{"compound": "orthorhombic Li₂Si₇O₁₅", "space_group": "Aem2", "method": "r2SCAN+rVV10", "unit-cell volume (96 atoms) [Å³]": 1214, "volume per atom [Å³]": 12.65}
{"compound": "trigonal CdHgSSe", "space_group": "P3m1", "method": "GGA-PBE", "volume of the conventional unit cell [Å³]": 113.7, "number of formula units Z": 1}
{"compound": "trigonal SrMgAu₂Ge₂", "space_group": "P3̄m1", "method": "SCAN", "unit-cell volume (Z = 1) [Å³]": 123.5}
{"compound": "trigonal NbReS₃Se", "space_group": "P3m1", "method": "r2SCAN+D3(BJ)", "cell volume [Å³]": 113.8, "number of atoms in the cell": 6}